Formula, Symmetry, Theory, Result
red bronze KMo3O9, -, r2SCAN+D4, theoretical band-gap energy 0.73 eV
Mg14CoVO16, P4/mmm, r2SCAN+U, conduction-band density-of-states effective mass 20 mₑ; N_c at 300 K 2.2e+21 per cm³; spacing of the two lowest conduction bands in the spin channel of the CBM 1.09 eV; hole DOS effective mass 28 mₑ; effective density of states for holes at T = 300 K 3.7e+21 per cm³; VB1–VB2 splitting in the spin channel of the VBM 0.00 eV